Computed values

Calculations on tetragonal Ag3 Al2 In1 Se6 (105) (I4̄) (outermost layer InSe, subsurface Se, from the bulk band edges) with DFT-HSE06 yield a VBM depth below vacuum of 6.27 eV.

With DFT-HSE06, we obtain for kesterite Ag₂ZnSnTe₄ (001) (outermost layer a half layer of AgZn, subsurface 2 Te, from the bulk band edges) a VBM depth below vacuum of 5.25 eV.

Calculations on the (100) surface of Cd2TeSe (P-4m2) (ending in half a plane of CdTe over CdSe, from the bulk band edges) with r2SCAN+rVV10 yield a VBM depth below vacuum of 5.79 eV.

Calculations on cubic Nb1 Se4 Tl3 (111) (I4̄3m) (outermost layer 3 Se, subsurface Tl₃Nb and 3 Se, from the bulk band edges) with DFT-HSE06 yield a VBM depth below vacuum of 6.25 eV.

With r2SCAN+U, we obtain for monoclinic F2 Mn1 Ni1 O2 (100) (P2/c) (outermost layer a half layer of F, subsurface a half layer of Ni, a half layer of F and O, from the bulk band edges) a VBM depth below vacuum of 8.34 eV.

With DFT-r2SCAN, we obtain for monoclinic C1 N2 Na2 (001) (C2/m) (outermost layer Na, subsurface N, from the bulk band edges) a VBM depth below vacuum of 3.41 eV.

With HISS, we obtain for wolframite-type FeVO₄ (001) (P2/c) (film thickness 9.5 Å) (remark: not the ground state) a VBM depth below vacuum of 8.57 eV.

With DFT-HSE06, we obtain for the (110) surface of MgHg2S3 (Cmc21) (ending in MgHgS2 over MgHgS2, from the bulk band edges) a VBM depth below vacuum of 6.42 eV.

With DFT-HSE06, we obtain for the (001) surface of AgCuIn2Se4 (I-4) (ending in half a plane of Se over AgIn, from the bulk band edges) a VBM depth below vacuum of 5.11 eV.

Calculations on monoclinic Bi1 O3 Y3 (001) (C2/m) (outermost layer Y, subsurface O, from the bulk band edges) with DFT-r2SCAN yield a VBM depth below vacuum of 2.09 eV.